{"formula": "FSSn", "sg": "P2_13", "xc": "r²SCAN, for the best-conducting or the mean polarisation", "remark": "above a zero of ε1 at 0.11 eV that is too damped to count", "ħω_p of the lowest plasmon (most conductive polarisation or polarisation average) [eV]": 7.39}
{"formula": "N5Ta2Ti2", "sg": "C2/m", "xc": "r²SCAN, for the best-conducting or the mean polarisation", "remark": "above a zero of ε1 at 2.39 eV that is too damped to count", "ħω_p of the lowest plasmon (most conductive polarisation or polarisation average) [eV]": 15.55}
{"formula": "ThAsS", "sg": "P4/nmm", "xc": "r²SCAN+rVV10, for the best-conducting or the mean polarisation", "remark": "above a zero of ε1 at 2.26 eV that is too damped to count", "ħω_p of the lowest plasmon (most conductive polarisation or polarisation average) [eV]": 17.72}
{"formula": "B4Be2Zr3", "sg": "C2/m", "xc": "r²SCAN, for the best-conducting or the mean polarisation", "remark": "above a zero of ε1 at 1.81 eV that is too damped to count", "ħω_p of the lowest plasmon (most conductive polarisation or polarisation average) [eV]": 19.69}
{"formula": "MnTe5", "sg": "Cmmm", "xc": "r²SCAN+rVV10, for the best-conducting or the mean polarisation", "remark": "above a zero of ε1 at 6.26 eV that is too damped to count", "ħω_p of the lowest plasmon (most conductive polarisation or polarisation average) [eV]": 16.58}
{"formula": "AlRuSc2", "sg": "Fm-3m", "xc": "r²SCAN, for the best-conducting or the mean polarisation", "remark": "above a zero of ε1 at 0.95 eV that is too damped to count", "ħω_p of the lowest plasmon (most conductive polarisation or polarisation average) [eV]": 14.24}
{"formula": "SbSn3Te2", "sg": "Immm", "xc": "r²SCAN+rVV10, for the best-conducting or the mean polarisation", "remark": "above a zero of ε1 at 1.06 eV that is too damped to count", "ħω_p of the lowest plasmon (most conductive polarisation or polarisation average) [eV]": 15.08}